Computed values

Within PBEsol, MgO: MgO with 3 N added, in charge state +1, structure af37dc is found to have an energy relative to the starting structure of 1.27 eV.
Al2O3: α-Al2O3 with 4 N added and 2 O removed, in charge state −2, structure a47340 was studied in r2SCAN meta-GGA, where its energy relative to the starting structure equals -2.59 eV.
SiO2: α-quartz with 1 C and 2 H added, in charge state +2, structure 613c51 was studied in r2SCAN meta-GGA, where its energy relative to the starting structure equals -4.60 eV.
Within PBEsol, HfO2: monoclinic HfO2 with 1 Al and 1 H added, and 1 Hf and 2 O removed, structure b11b57 is found to have an energy relative to the starting structure of -0.26 eV.
Within PBEsol, Si: the Si(001) surface with 1 As, 1 Si and 2 H added, structure ce8c2a is found to have an energy relative to the starting structure of -0.66 eV.
MoSe2: monolayer MoSe2 with 3 H added and 2 Se removed, structure aabb47 was studied in PBEsol, where its energy relative to the starting structure equals -3.31 eV.
Within PBEsol, MoS2: monolayer MoS2 with 2 O and 2 H added, and 2 S removed, structure fd67cc is found to have an energy relative to the starting structure of -2.20 eV.
Within r2SCAN meta-GGA, SiC: 4H-SiC with 3 C removed, structure a740ee is found to have an energy relative to the starting structure of -0.70 eV.
AlN: AlN with 1 Ge, 1 O and 1 H added, and 1 Al and 2 N removed, structure 19d9b8 was studied in PBEsol, where its energy relative to the starting structure equals -0.55 eV.
Within PBEsol, Cu: the Cu(111) surface with 1 Cl, 2 O and 1 H added, structure d97da7 is found to have an energy relative to the starting structure of -0.68 eV.
Within PBEsol, GaN: GaN with 1 C, 1 Si and 2 H added, and 1 Ga removed, in charge state +2, structure f59906 is found to have an energy relative to the starting structure of -4.45 eV.
Within PBEsol, Ru: the Ru(0001) surface with 1 Cu, 1 O and 1 H added, structure 2a8e36 is found to have an energy relative to the starting structure of -0.86 eV.
Within PBEsol, WS2: monolayer WS2 with 1 S and 3 H added, structure a9f74e is found to have an energy relative to the starting structure of -1.44 eV.
Within r2SCAN meta-GGA, Ge: the Ge(001) surface with 1 O, 2 P and 2 H added, structure 4b2bb1 is found to have an energy relative to the starting structure of -0.55 eV.